- CdSe (space group Pmmn, #59): r2SCAN+rVV10 nearest-neighbour Cd–Se distance 2.61 Å
- K2Al2O(PO4)2 (space group P-1, #2): HSE06 calculated E_g 6.65 eV
- Y2Cu2Ag (space group P4/mbm, #127), (001) surface plane: r2SCAN+rVV10 γ_surf 1.43 J/m²
- CuCoCr4S8 (space group F-43m): r²SCAN fractional change in magnetic moment per fractional change in volume 0.58, bulk modulus under hydrostatic loading 93.4 GPa
- Rb2N2Se (space group C2/c, #15): r2SCAN+rVV10 energy above the convex hull 0.0 meV/atom, crystal binding energy relative to isolated atoms 3.59 eV per atom, mass per unit volume 3.50 g/cm^3
- Ta3FeRu2 (space group P4/mmm): r²SCAN V/N 15.3 Å^3/atom
- Cu2(OH)3Cl (space group C2/m, #12): r²SCAN (remark: has imaginary modes; without LO-TO splitting) highest Γ-point phonon frequency 3497 1/cm
- AgMg2GaS4 (space group I-42m, #121), vacancy on the magnesium sublattice: HSE06 (remark: further charges may be stable) (-1/-2) thermodynamic transition level above the valence band edge 1.24 eV, (-1/-2) thermodynamic transition level below the conduction band edge 2.03 eV
- MgSe2 (space group C2/m, #12): HSE03 calculated E_g 0.30 eV
- GaN–amorphous Ta0.9Al0.1O2.06N0.23 interface: r2SCAN with hybrid band edges (remark: a learned potential made the glass) valence band offset (barrier for holes from GaN into Ta0.9Al0.1O2.06N0.23) 0.716 eV
- InGa5TeSeS4 (space group Cm): r2SCAN+D3(BJ) ΔH_f -0.69 eV per atom
- YMg2Pt (space group Cmcm, #63): r²SCAN mean Bader effective charge Q_B of Y 1.53 e, mean Bader effective charge Q_B of Mg 1.10 e, mean Bader effective charge Q_B of Pt -3.68 e
- NaAg3F6 (space group Amm2, #38): r²SCAN largest spin magnetic moment in an atom-centered sphere 0.45 μ_B
- GeSiO4 (space group P3121, #152), interstitial silicon: HSE06 (remark: further charges may be stable) (+4/+2) thermodynamic transition level above the valence band edge 0.95 eV, (+4/+2) thermodynamic transition level below the conduction band edge 5.56 eV, (+1/-2) thermodynamic transition level above the valence band edge 5.42 eV, (+1/-2) thermodynamic transition level below the conduction band edge 1.09 eV
- LiIO4 (space group P21/c): HSE06 calculated E_g (direct) 4.30 eV, calculated SOC-corrected band gap 4.22 eV, calculated minimum direct band gap with spin-orbit coupling 4.31 eV
- ZnAl2TaS6 (space group Pmc21): r2SCAN+rVV10 net spin moment 0.00 μB/atom
- CaGa2As2 (space group P63/mmc, #194), substitutional silicon impurity at the arsenic site, in the growth that favours it most: r2SCAN with HSE06 band edges charge-state 0 formation energy (E_F at the VB maximum) 0.17 eV, charge-state -1 formation energy (E_F at the VB maximum) 0.18 eV
- RuCuGa2 (space group P4/mmm, #123): HSE06 (remark: doubtful: it includes the strain energy of another functional's geometry) ΔH_f -0.29 eV per atom
- Cs2LiAsO4 (space group Cmc21, #36): r²SCAN (remark: signs depend on the cell's orientation) piezoelectric coefficient d15 2.2 pC/N, piezoelectric coefficient d24 6.8 pC/N, piezoelectric coefficient d31 0.2 pC/N, piezoelectric coefficient d32 0.5 pC/N, piezoelectric coefficient d33 -0.2 pC/N
- Ba2Au2Sn (space group Immm): r²SCAN shear elastic modulus 18.8 GPa, tensile modulus 49.6 GPa, ν 0.32, mass per unit volume 8.57 g/cm^3, bulk modulus under hydrostatic loading 44.5 GPa, universal elastic anisotropy index 0.19
- H-phase Ti2AlN, -0.75% biaxial strain in the (11-20) plane: r²SCAN V/N 12.9 Å^3/atom
- SrPt4Bi12 (space group Im-3, #204): r2SCAN+rVV10 N(E_F) including spin-orbit coupling 0.52 per eV per atom
- KH (space group Fm-3m), Ba on K's site: HSE06 (remark: further charges may be stable) (+1/0) thermodynamic transition level above the valence band edge 3.82 eV, (+1/0) thermodynamic transition level below the conduction band edge 0.68 eV
- CuZn13 (space group C2/m, #12): r²SCAN ρλ along the worst axis 14.3 ×10⁻¹⁶ Ω m²
- Pd3Pt2Zn (space group Cmmm, #65): r²SCAN electric field gradient (EFG) V_zz at zinc nuclei -0.70 ×10²¹ V/m², Zn quadrupolar asymmetry parameter η_Q 0.36, absolute value of the nuclear quadrupole coupling constant of zinc 2.08 MHz, highest NQR transition frequency for Zn 0.608 MHz
- HgCd7Te8 (space group F-43m), interstitial Cd, in the growth that favours it most: r2SCAN+rVV10 with HSE06 band edges (remark: further charges may be stable) charge-state +2 formation energy (E_F at the VB maximum) -0.09 eV, charge-state +1 formation energy (E_F at the VB maximum) 1.15 eV, charge-state 0 formation energy (E_F at the VB maximum) 2.41 eV
- LiCa3OsO6 (space group R-3c, #167): HSEsol Debye temperature θ_D 510 K
- Pb3CdTe4 (space group C2/m): PET-OMAD-S (machine-learned potential) frequency of the lowest Γ-point optical mode (negative values denote imaginary frequencies) 41.65 1/cm
- C12H12O6P2 (space group P21/c, #14): r2SCAN+rVV10 energy above the convex hull 107 meV/atom, crystal binding energy relative to isolated atoms 5.12 eV per atom, mass per unit volume 1.78 g/cm^3
- a-(TiO2)0.851(Nb2O5)0.115(Bi2O3)0.034: r2SCAN+rVV10 (remark: a learned potential made the glass; this method failed its lab check; its conductivities tend to be low) k_AF (T = 300 K) 1.03 W/mK, thermal diffusivity κ/(ρc) at 300 K 0.414 mm²/s
- InTiF4 (space group P21/c): r2SCAN+U mass per unit volume 3.91 g/cm^3, energy above the convex hull of competing phases 62 meV/atom
- C13H13ClN4O (space group P-1, #2): r2SCAN+rVV10 stiffness matrix element C45 -0.4 GPa, stiffness matrix element C46 -0.3 GPa, stiffness matrix element C56 -2.7 GPa